At the r²SCAN level, Ta4Fe2Al (space group P6/mmm) shows a total spin moment per formula unit of 3.5 μB.

At the r²SCAN level, LiCN (space group Pmmn) shows a total spin moment per formula unit of 0.00 μB.